Computed values

Calculations on TaSiAs (P4/nmm) with rev-vdW-DF2 yield a density of 9.72 g/cc, an energy above the lowest-energy combination of other phases of -44 meV/atom and an electronic DOS g(EF) of 0.26 per eV per atom.
With DFT (LDA), we obtain for SnHfSiO6 (P2) (under uniaxial strain of -1.5% in the [010] direction) (remark: doubtful) a directionally averaged hole effective mass (harmonic mean) of 2.886 m_0.
Calculations on half-Heusler HfIrSb with DFT-HSE06 yield a theoretical bandgap of 1.7 eV.
Calculations on Y3SiF5 (P-62m) with PET-MAD-S 1.6 (machine-learned potential) yield a second-order elastic constant C44 of 9.61 GPa.
Calculations on rock-salt MgS (Fm-3m) with DFT-PBE yield a Voigt–Reuss–Hill shear modulus of 51.95 GPa, an E_Hill of 126.3 GPa, a second-order elastic constant C11 of 139.5 GPa, a second-order elastic constant C12 of 41.41 GPa, a second-order elastic constant C44 of 54.00 GPa and a Hill-averaged Poisson ratio of 0.216.
With DFT-r2SCAN, we obtain for CaSO4 (P-6m2) a net magnetic moment μ of 0.0 μB per atom.
With vdW-DF, we obtain for Al (Fm-3m) (+2% uniaxial strain along [001]) an in-plane ρ0 × λ (⊥ c) of 5.133 10⁻¹⁶ Ω m², a ρλ along the c-axis of 4.943 10⁻¹⁶ Ω m², an E(ε) − E(0) of 2.191 meV/atom and a σ_uniaxial (tensile > 0) of 1.446 GPa.
Measurements on Ga0.5Al0.5As (alloy, F-43m) find a thermal conductivity of 11 W/(m K) (alloy). Calculations on CuAu-ordered Ga0.5Al0.5As with DFT-PBEsol yield a min. optical phonon freq. at Γ (imag. as negative) of 81.07 cm⁻¹, an average κL at 300 K of 34.64 W/mK, a κph(300 K) perpendicular to the c axis of 36.31 W/mK, a lattice thermal conductivity κL along c at 300 K of 31.30 W/mK and a lattice thermal conductivity (κxx + κyy + κzz)/3 at 300 K with one isotope per element of 35.08 W/mK.
Calculations on B4N3P (Cm) ((001) biaxial strain, ε = -0.75%) with PET-OMat-S (machine-learned potential) yield an E(ε) − E(0) of 1.511 meV/atom and an avg. in-plane stress (+ = tension) of -4.504 GPa.
Calculations on ordered Mg0.5Zn0.5O (P3m1) with DFT (LDA) (remark: doubtful) yield a directionally averaged hole effective mass (harmonic mean) of 0.753 m_0.
With r²SCAN+U, we obtain for Ba6Ni5O16 (Cm) a heat of formation of -1.9 eV/atom.
With DFT-r2SCAN, we obtain for Li5PrO4 (C2/m) a mean atomic volume of 11 Å3/atom.
With DFT-HSE06, we obtain for CsLuHgTe3 (Cmcm) a theoretical bandgap of 1.7 eV.
Calculations on RhO2 (P42/mnm) (-4.5% biaxial strain in the (110) plane, other dimensions held) with DFT-PBE yield a theoretical bandgap of 0.0 eV.
With DFT-r2SCAN, we obtain for IrPbSn (F-43m) a mean atomic volume of 23 Å3/atom.
Calculations on the (110) surface of WAs (I41md) (3.5 Å film) with DFT (LDA) yield an average distance from each atom to its closest neighbor of 2.470 Å, a slab thickness between the outermost nuclei of 3.036 Å and a min. internuclear distance of 2.448 Å.